wurtzite gallium antimonide, p-type carriers | r2SCAN + SOC (remark: The undoped crystal's own electrons and holes change the coefficient by 10 μV/K or more up to 10¹⁹ per cm³ at 600 K and up to 10¹⁹ at 900 K, and the second set's often at heavier doping and lower temperature too. Those values, of which some even have their sign reversed, hang on the gap, and on giving electrons and holes the same relaxation time. r2SCAN usually makes a gap too narrow. HSE06 gives these bands a gap of 0.50 eV) | maximum power factor divided by relaxation time at 300 K with a Seebeck coefficient magnitude of at least 100 μV/K 2.3 ×10¹⁰ W/(m K² s)
Ga2SnTe (I-42d), n-type carriers | HSE06 + SOC | maximum S²σ/τ at 300 K 12 ×10¹⁰ W/(m K² s) | maximum S²σ/τ at 600 K 38 ×10¹⁰ W/(m K² s) | maximum S²σ/τ at 900 K 68 ×10¹⁰ W/(m K² s)
La3SbO7 (Cmcm), n-type carriers | HSE06 + SOC | maximum S²σ/τ at 300 K 3.1 ×10¹⁰ W/(m K² s) | maximum S²σ/τ at 600 K 8.4 ×10¹⁰ W/(m K² s) | maximum S²σ/τ at 900 K 15 ×10¹⁰ W/(m K² s)
SrZnSi (P63/mmc), p-type carriers | HSE06 + SOC | maximum S²σ/τ at 300 K 2.4 ×10¹⁰ W/(m K² s) | maximum S²σ/τ at 600 K 7.3 ×10¹⁰ W/(m K² s) | maximum S²σ/τ at 900 K 16 ×10¹⁰ W/(m K² s)
Ca3CrN4 (Pnma), n-type carriers | HSE06 + SOC | maximum S²σ/τ at 300 K 5.6 ×10¹⁰ W/(m K² s) | maximum S²σ/τ at 600 K 15 ×10¹⁰ W/(m K² s) | maximum S²σ/τ at 900 K 22 ×10¹⁰ W/(m K² s)
BeSnSb2 (I-42d), n-type carriers | r2SCAN + SOC (remark: The undoped crystal's own electrons and holes change the coefficient by 10 μV/K or more up to 10¹⁹ per cm³ at 300 K, up to 10¹⁹ at 600 K and up to 10²⁰ at 900 K, and the second set's often at heavier doping and lower temperature too. Those values, of which some even have their sign reversed, hang on the gap, and on giving electrons and holes the same relaxation time. r2SCAN usually makes a gap too narrow. HSE06 gives these bands a gap of 0.37 eV) | maximum S²σ/τ at 300 K 6.5 ×10¹⁰ W/(m K² s) | maximum S²σ/τ at 600 K 26 ×10¹⁰ W/(m K² s) | maximum S²σ/τ at 900 K 54 ×10¹⁰ W/(m K² s)
CuCdAlTe3 (Cm), n-type carriers | HSE06 + SOC | maximum S²σ/τ at 300 K 9.8 ×10¹⁰ W/(m K² s) | maximum S²σ/τ at 600 K 28 ×10¹⁰ W/(m K² s) | maximum S²σ/τ at 900 K 46 ×10¹⁰ W/(m K² s)
Sb8Se9S3 (P-1), p-type carriers | r2SCAN + SOC (remark: The undoped crystal's own electrons and holes change the coefficient by 10 μV/K or more up to 10¹⁸ per cm³ at 900 K, and the second set's often at heavier doping and lower temperature too. Those values hang on the gap, and on giving electrons and holes the same relaxation time. r2SCAN usually makes a gap too narrow. In the DFT code and without spin-orbit coupling, HSE06 gives these bands a gap of 1.48 eV) | maximum S²σ/τ at 300 K 9.3 ×10¹⁰ W/(m K² s) | maximum S²σ/τ at 600 K 15 ×10¹⁰ W/(m K² s) | maximum S²σ/τ at 900 K 18 ×10¹⁰ W/(m K² s)
BaCaZnP2 (Cmc21), n-type carriers | HSE06 + SOC | maximum power factor divided by relaxation time at 600 K with a Seebeck coefficient magnitude of at least 100 μV/K 10 ×10¹⁰ W/(m K² s) | maximum power factor divided by relaxation time at 900 K with a Seebeck coefficient magnitude of at least 100 μV/K 20 ×10¹⁰ W/(m K² s)
GeSiS4 (I-4), p-type carriers | HSE06 + SOC | maximum S²σ/τ at 300 K 28 ×10¹⁰ W/(m K² s) | maximum S²σ/τ at 600 K 48 ×10¹⁰ W/(m K² s) | maximum S²σ/τ at 900 K 52 ×10¹⁰ W/(m K² s)
BiSc3S6 (P21/m), n-type carriers | HSE06 + SOC | maximum S²σ/τ at 300 K 4.2 ×10¹⁰ W/(m K² s) | maximum S²σ/τ at 600 K 6.5 ×10¹⁰ W/(m K² s) | maximum S²σ/τ at 900 K 7.2 ×10¹⁰ W/(m K² s)
YTa3O9 (P21/m), p-type carriers | r2SCAN + SOC | maximum S²σ/τ at 300 K 23 ×10¹⁰ W/(m K² s) | maximum S²σ/τ at 600 K 28 ×10¹⁰ W/(m K² s) | maximum S²σ/τ at 900 K 26 ×10¹⁰ W/(m K² s)
AgBiP2S6 (P-1), p-type carriers | r2SCAN + SOC (remark: The undoped crystal's own electrons and holes change the coefficient by 10 μV/K or more up to 10¹⁸ per cm³ at 900 K, and the second set's often at heavier doping and lower temperature too. Those values hang on the gap, and on giving electrons and holes the same relaxation time. r2SCAN usually makes a gap too narrow. HSE06 gives these bands a gap of 1.56 eV) | maximum S²σ/τ at 300 K 7.4 ×10¹⁰ W/(m K² s) | maximum S²σ/τ at 600 K 12 ×10¹⁰ W/(m K² s) | maximum S²σ/τ at 900 K 13 ×10¹⁰ W/(m K² s)
sodium chloride, n-type carriers | HSE06 + SOC | maximum S²σ/τ at 300 K 2.6 ×10¹⁰ W/(m K² s) | maximum S²σ/τ at 600 K 7.3 ×10¹⁰ W/(m K² s) | maximum S²σ/τ at 900 K 13 ×10¹⁰ W/(m K² s)
Ag2CdSiTe3Se (Cm), holes | r2SCAN + SOC (remark: The undoped crystal's own electrons and holes change the coefficient by 10 μV/K or more up to 10¹⁸ per cm³ at 600 K and up to 10¹⁹ at 900 K, and the second set's often at heavier doping and lower temperature too. Those values hang on the gap, and on giving electrons and holes the same relaxation time. r2SCAN usually makes a gap too narrow. HSE06 gives these bands a gap of 1.01 eV) | maximum power factor divided by relaxation time at 300 K with a Seebeck coefficient magnitude of at least 100 μV/K 10 ×10¹⁰ W/(m K² s)
Ti3O5(SeO3) (P1), p-type carriers | r2SCAN + SOC | maximum S²σ/τ at 300 K 12 ×10¹⁰ W/(m K² s) | maximum S²σ/τ at 600 K 16 ×10¹⁰ W/(m K² s) | maximum S²σ/τ at 900 K 17 ×10¹⁰ W/(m K² s)
Ba4Zr3S10 (I4/mmm), p-type carriers | HSE06 + SOC | maximum S²σ/τ at 300 K 15 ×10¹⁰ W/(m K² s) | maximum S²σ/τ at 600 K 28 ×10¹⁰ W/(m K² s) | maximum S²σ/τ at 900 K 41 ×10¹⁰ W/(m K² s)
CuHg2AlS4 (I-4), n-type carriers | r2SCAN + SOC (remark: The undoped crystal's own electrons and holes change the coefficient by 10 μV/K or more up to 10¹⁸ per cm³ at 600 K and up to 10¹⁹ at 900 K, and the second set's often at heavier doping and lower temperature too. Those values hang on the gap, and on giving electrons and holes the same relaxation time. r2SCAN usually makes a gap too narrow. HSE06 gives these bands a gap of 1.33 eV) | maximum S²σ/τ at 300 K 1.3 ×10¹⁰ W/(m K² s) | maximum S²σ/τ at 600 K 3.6 ×10¹⁰ W/(m K² s) | maximum S²σ/τ at 900 K 6.6 ×10¹⁰ W/(m K² s)
zinc tetraphosphide (P41212), p-type carriers | HSE06 + SOC | maximum S²σ/τ at 300 K 31 ×10¹⁰ W/(m K² s) | maximum S²σ/τ at 600 K 57 ×10¹⁰ W/(m K² s) | maximum S²σ/τ at 900 K 73 ×10¹⁰ W/(m K² s)
BaPt2P3 (P21/c), n-type carriers | r2SCAN + SOC (remark: The undoped crystal's own electrons and holes change the coefficient by 10 μV/K or more up to 10¹⁸ per cm³ at 300 K, up to 10²⁰ at 600 K and up to 10²⁰ at 900 K, and the second set's often at heavier doping and lower temperature too. Those values, of which some even have their sign reversed, hang on the gap, and on giving electrons and holes the same relaxation time. r2SCAN usually makes a gap too narrow. HSE06 gives these bands a gap of 0.46 eV) | maximum S²σ/τ at 300 K 9.9 ×10¹⁰ W/(m K² s) | maximum S²σ/τ at 600 K 22 ×10¹⁰ W/(m K² s) | maximum S²σ/τ at 900 K 29 ×10¹⁰ W/(m K² s)
ZnTa2N4 (Fd-3m), electrons | HSE06 + SOC | maximum S²σ/τ at 300 K 4.0 ×10¹⁰ W/(m K² s) | maximum S²σ/τ at 600 K 11 ×10¹⁰ W/(m K² s) | maximum S²σ/τ at 900 K 20 ×10¹⁰ W/(m K² s)
silver aluminum sulfide (R-3m), p-type carriers | r2SCAN + SOC | maximum S²σ/τ at 300 K 24 ×10¹⁰ W/(m K² s) | maximum S²σ/τ at 600 K 55 ×10¹⁰ W/(m K² s) | maximum S²σ/τ at 900 K 94 ×10¹⁰ W/(m K² s)
SrCaSn (Pnma), n-type carriers | HSE06 + SOC | maximum power factor divided by relaxation time at 300 K with a Seebeck coefficient magnitude of at least 100 μV/K 4.0 ×10¹⁰ W/(m K² s)
ZnGaAlTe2Se2 (P1), p-type carriers | r2SCAN + SOC | maximum S²σ/τ at 300 K 7.6 ×10¹⁰ W/(m K² s) | maximum S²σ/τ at 600 K 24 ×10¹⁰ W/(m K² s) | maximum S²σ/τ at 900 K 40 ×10¹⁰ W/(m K² s)
monosodium phosphoramidate (P63), n-type carriers | HSE06 + SOC | maximum S²σ/τ at 300 K 3.0 ×10¹⁰ W/(m K² s) | maximum S²σ/τ at 600 K 8.3 ×10¹⁰ W/(m K² s) | maximum S²σ/τ at 900 K 15 ×10¹⁰ W/(m K² s)
BaLaAgTe2Se (Cmcm), holes | HSE06 + SOC | maximum S²σ/τ at 300 K 6.3 ×10¹⁰ W/(m K² s) | maximum S²σ/τ at 600 K 16 ×10¹⁰ W/(m K² s) | maximum S²σ/τ at 900 K 26 ×10¹⁰ W/(m K² s)
BaPd(PO4)2 (C2/m), p-type carriers | r2SCAN + SOC (remark: The undoped crystal's own electrons and holes change the coefficient by 10 μV/K or more up to 10¹⁸ per cm³ at 900 K, and the second set's often at heavier doping and lower temperature too. Those values hang on the gap, and on giving electrons and holes the same relaxation time. r2SCAN usually makes a gap too narrow. HSE06 gives these bands a gap of 2.62 eV) | maximum S²σ/τ at 300 K 9.2 ×10¹⁰ W/(m K² s) | maximum S²σ/τ at 600 K 17 ×10¹⁰ W/(m K² s) | maximum S²σ/τ at 900 K 22 ×10¹⁰ W/(m K² s)
CaSc2Te4 (P2/m), electrons | r2SCAN + SOC (remark: The undoped crystal's own electrons and holes change the coefficient by 10 μV/K or more up to 10¹⁸ per cm³ at 300 K, up to 10¹⁹ at 600 K and up to 10²⁰ at 900 K, and the second set's often at heavier doping and lower temperature too. Those values hang on the gap, and on giving electrons and holes the same relaxation time. r2SCAN usually makes a gap too narrow. HSE06 gives these bands a gap of 0.54 eV) | maximum power factor divided by relaxation time at 300 K with a Seebeck coefficient magnitude of at least 100 μV/K 7.9 ×10¹⁰ W/(m K² s)
Cu2CdSnSeS3 (Cm), p-type carriers | HSE06 + SOC | maximum S²σ/τ at 300 K 15 ×10¹⁰ W/(m K² s) | maximum S²σ/τ at 600 K 41 ×10¹⁰ W/(m K² s) | maximum S²σ/τ at 900 K 70 ×10¹⁰ W/(m K² s)
RbSr(CO3)F (P-6m2), p-type carriers | r2SCAN + SOC | maximum S²σ/τ at 300 K 11 ×10¹⁰ W/(m K² s) | maximum S²σ/τ at 600 K 20 ×10¹⁰ W/(m K² s) | maximum S²σ/τ at 900 K 24 ×10¹⁰ W/(m K² s)
strontium aluminate (C2), n-type carriers | r2SCAN + SOC | maximum S²σ/τ at 300 K 2.7 ×10¹⁰ W/(m K² s) | maximum S²σ/τ at 600 K 7.7 ×10¹⁰ W/(m K² s) | maximum S²σ/τ at 900 K 14 ×10¹⁰ W/(m K² s)
Pb3SnTe4 (Pm-3m), electrons | HSE06 + SOC | maximum power factor divided by relaxation time at 600 K with a Seebeck coefficient magnitude of at least 100 μV/K 14 ×10¹⁰ W/(m K² s) | maximum power factor divided by relaxation time at 900 K with a Seebeck coefficient magnitude of at least 100 μV/K 33 ×10¹⁰ W/(m K² s)